Calculated properties

| Compound | Space group | Theory | Result |
|---|---|---|---|
| Sn2Ge5Pb | R3m | GFN1-xTB (tight binding) | volume of the conventional unit cell (hexagonal axes) 686.0 Å³; number of formula units Z 3; volume per atom 28.58 Å³ |
| ordered Rb1.75K0.25NaCeF6 | P1 | r²SCAN+U | volume of the conventional unit cell 732.4 Å³; number of atoms in the cell 40 |
| LiSi2N3 | P61 | r2SCAN | volume of the conventional unit cell 342.4 Å³; number of formula units Z 6 |
| Pd2LiP | Fm-3m | r2SCAN | volume of the conventional unit cell (16 atoms) 208.3 Å³; volume per atom 13.02 Å³ |
| La2YTe4 | I-42d | r²SCAN+rVV10 | volume of the conventional unit cell (Z = 4) 868.0 Å³ |
| Sr3MgNb2O9 | P-3m1 | SevenNet-l3i5 (machine-learned potential) | volume of the conventional unit cell (Z = 1) 200.5 Å³ |
| gamma-triphosphorus pentanitride | - | PBEsol | volume of the conventional unit cell 149.1 Å³; number of formula units Z 2 |
| calcium perrhenate (CaRe2O8) | P-3m1 | r²SCAN+rVV10 | volume of the conventional unit cell 170.2 Å³; number of atoms in the cell 11 |
| AlRu2Si | Fm-3m | r²SCAN+rVV10 | volume of the conventional unit cell (16 atoms) 201.0 Å³; volume per atom 12.56 Å³ |
| Sc4GaN5 | R-3m | PBEsol | volume of the conventional unit cell (hexagonal axes, 30 atoms) 323.6 Å³ |
| ZnCaBaNSb | P21/m | r2SCAN | volume of the conventional unit cell 252.9 Å³; number of atoms in the cell 10 |
| Hf4PdPtNi2Si4 | Pm | HSE06 | volume of the conventional unit cell (12 atoms) 206.4 Å³; volume per atom 17.20 Å³ |